DFT results

Formula	Symmetry	System	Functional	Result	experiment
CeCo4B4-type YRh4B4	-	-	DFT-r2SCAN	plasma frequency 3.74 eV; root mean square (RMS) electron velocity on the Fermi surface 3.62 ×10⁵ m/s; product of resistivity and mean free path 13.9 ×10⁻¹⁶ Ω m²; minimum plasma energy ħω_p 3.17 eV; maximum plasma frequency 4.00 eV; ρλ product along the best axis 12.7 ×10⁻¹⁶ Ω m²	-
chalcopyrite zinc silicon arsenide	I-42d	-2.4% isotropic strain within the (110) plane	HSEsol	computed electronic band gap 1.41 eV	unstrained ZnSiAs2 (chalcopyrite, I-42d): band gap = 1.7 eV (300 K, direct)